First-principles data

crystal & symmetry & case & method & mean distance from Se to its 6 nearest neighbours [Å] \\
\hline
BaSSeSr2Te & No. 1 & 2:2 superlattice & DFT-HSE06 & 3.230 \\